First-principles data

1. Ba2P2S6 (P21/c): r2SCAN+rVV10 mean net atomic charge of Ba from Bader analysis 1.54 e, mean net atomic charge of P from Bader analysis 1.36 e, mean net atomic charge of S from Bader analysis -0.96 e
2. Cs₄PaO₅ (I4, #79): r2SCAN+rVV10 mean net atomic charge of Cs from Bader analysis 0.82 e, mean net atomic charge of Pa from Bader analysis 2.81 e, mean net atomic charge of O from Bader analysis -1.22 e